First-principles data

| compound | space group | case | method | remark | result |
|---|---|---|---|---|---|
| Cu₄IrNi₄ | I4/mmm | - | r2SCAN | - | total magnetic moment per atom 0.27 μ_B/atom |
| TiCo | Pm-3m | +2% biaxial strain in the (110) plane | PBEsol | - | cell volume per atom 12.9 Å³/atom |
| Cd₃AsIBr₂ | Pm | - | HSE06 | - | theoretical smallest direct band-gap energy Eg,dir 1.70 eV; theoretical band gap with SOC 1.69 eV; theoretical lowest direct energy gap with spin–orbit effects 1.69 eV |
| Ba₂NH | R3̄m | Si_N | r2SCAN with HSE06 band edges | - | ε(+3/+2) − Ev 1.12 eV; Ec − ε(+3/+2) 0.86 eV |
| AlLa₃Mg₂O₈ | Amm2 | - | HSE06 | - | theoretical energy gap 3.78 eV |
| SnAlPt | F4̄3m | - | PBEsol | doubtful | N(E) within ~0.4 eV of EF 0.379 states/eV per atom |
| Zr2Cr3Ru | Cmcm | - | r2SCAN + SOC | - | orbital magnetic moment of ruthenium with spins along c 0.004 μ_B; Ru orbital magnetic moment (spin quantization axis along a) 0.003 μ_B |
| CH₂BN | Pmm2 | - | r2SCAN+rVV10 | - | modulus of elasticity in shear 57 GPa; Young's modulus 140 GPa |